Simulation summary

[PBEsol] Sc2MgHf (Pmm2): density = 5.43 g/cm³, energy above competing phases = 117 meV/atom, states at Fermi level = 1.61 per eV per atom